## AgCuZnSiTe₄ (space group Pc)
r2SCANh results
conventional cell volume (16 atoms): 450.1 Å³
volume per atom: 28.13 Å³